First-principles data

With PET-OMAD-S+D3(BJ) (machine-learned potential), we obtain for InSrGeH in P3m1 a conventional cell volume (4 atoms) of 80.30 Å³.
Calculations on LiAl(CO3)2 in R-3 with DFT-r2SCAN yield a cell volume V (hexagonal axes, 30 atoms) of 260.1 Å³.
With r2SCAN+rVV10, we obtain for Ge4Sb2S7 in R-3m a unit cell volume (hexagonal axes) of 829.9 Å³ and a number of formula units Z of 3.
Calculations on Be$_{4}$HgTe$_{4}$S in R3m with DFT-r2SCAN yield a unit cell volume (hexagonal axes, Z = 3) of 696.0 Å³.
Calculations on Al$_{2}$Cu$_{3}$Se$_{6}$ in I$\bar{4}$2d with DFT-r2SCAN yield a cell volume V of 978.1 Å³, a number of atoms in the cell of 44 and a volume per atom of 22.23 Å³.
With DFT-PBEsol, we obtain for LiC in Immm a volume of the unit cell (8 atoms) of 91.16 Å³.
With DFT-r2SCAN, we obtain for CaMn3Ge in P6/mmm a cell volume V (Z = 2) of 208.0 Å³.
Calculations on ScSb3Se4Te2 in Pm with PET-OMat-S+D3(BJ) (machine-learned potential) yield a cell volume V of 272.0 Å³ and a number of formula units Z of 1.
With r2SCAN+D3(BJ)-ATM, we obtain for CuIrZr in Cmcm a cell volume of 194.8 Å³ and a number of atoms in the cell of 12.
With DFT-PBE, we obtain for RuTi$_{3}$ in Pm$\bar{3}$n a unit cell volume (8 atoms) of 126.3 Å³ and a volume per atom of 15.79 Å³.
Calculations on Au$_{4}$Lu in C2/m with DFT-PBEsol yield a cell volume V of 180.1 Å³ and a number of formula units Z of 2.
Calculations on V$_{3}$Cd$_{2}$O$_{8}$ in C2/m with DFT-r2SCAN yield a unit cell volume of 306.7 Å³ and a number of formula units Z of 2.
With DFT-r2SCAN, we obtain for NiTh$_{3}$As$_{6}$ in P2$_{1}$/m a unit-cell volume of 449.6 Å³ and a number of formula units Z of 2.
With DFT (LDA), we obtain for Ti4N5 in I4/m a unit-cell volume of 175.4 Å³, a number of atoms in the cell of 18 and a volume per atom of 9.742 Å³.
Calculations on Al$_{4}$CdAs$_{2}$P$_{2}$S in Pm with MACE-MPA-0 (machine-learned potential) yield a unit cell volume of 453.2 Å³, a number of formula units Z of 2 and a volume per atom of 22.66 Å³.
Calculations on NaLiSe in P42/mmc with DFT-PBEsol yield a unit cell volume of 133.7 Å³ and a number of atoms in the cell of 6.
With DFT-r2SCAN, we obtain for IrNiHf$_{4}$ in I422 a cell volume V of 225.2 Å³ and a number of formula units Z of 2.
Calculations on CuBiO$_{3}$ in Pnma with DFT-r2SCAN yield a unit cell volume of 288.6 Å³ and a number of atoms in the cell of 20.
With DFT-PBEsol, we obtain for Hf$_{3}$Sb$_{2}$S$_{3}$ in P$\bar{6}$2m a unit-cell volume (Z = 1) of 177.3 Å³.
With DFT-PBEsol, we obtain for InAlSe2 in P-1 a unit cell volume of 206.8 Å³, a number of atoms in the cell of 8 and a volume per atom of 25.85 Å³.
Calculations on In$_{2}$CTe in R3m with DFT-PBEsol yield a unit cell volume (hexagonal axes) of 292.6 Å³ and a number of atoms in the cell of 12.
With DFT-PBE, we obtain for AgLaOS in P3m1 a cell volume (4 atoms) of 89.42 Å³ and a volume per atom of 22.36 Å³.
With PET-OMAD-S+D3(BJ) (machine-learned potential), we obtain for Al$_{2}$GaInN$_{4}$ in R$\bar{3}$m a unit cell volume (hexagonal axes) of 225.9 Å³ and a number of formula units Z of 3.
Calculations on Li$_{7}$N$_{2}$I in R3m with DFT-r2SCAN yield a unit cell volume (hexagonal axes, 60 atoms) of 825.6 Å³.
Calculations on Ga$_{4}$Cu$_{2}$VZr in P4mm with PET-OMat-S (machine-learned potential) yield a conventional cell volume of 124.8 Å³, a number of formula units Z of 1 and a volume per atom of 15.60 Å³.
Calculations on NbV$_{2}$HfN$_{4}$ in P$\bar{6}$m2 with DFT-PBEsol yield a unit cell volume of 77.19 Å³ and a number of atoms in the cell of 8.
Calculations on BaNa$_{4}$Cl$_{6}$ in Cmcm with r2SCAN+rVV10 yield a volume of the unit cell of 1059 Å³ and a number of atoms in the cell of 44.
With DFT-PBEsol, we obtain for FeCo2Ga in Fm-3m a conventional cell volume of 181.3 Å³ and a number of atoms in the cell of 16.
With SevenNet-0 (machine-learned potential), we obtain for In$_{2}$Si$_{2}$S$_{3}$O$_{3}$ in P1 a cell volume V (10 atoms) of 181.2 Å³.
Calculations on Fe6Co in R-3m with DFT-r2SCAN yield a volume of the unit cell (hexagonal axes) of 242.3 Å³ and a number of formula units Z of 3.
Calculations on MoZrTaP$_{3}$ in R3 with DFT-PBEsol yield a unit cell volume (hexagonal axes) of 284.0 Å³ and a number of formula units Z of 3.
With WC, we obtain for AuAgIn4 in P4/mmm a unit cell volume of 140.6 Å³ and a number of atoms in the cell of 6.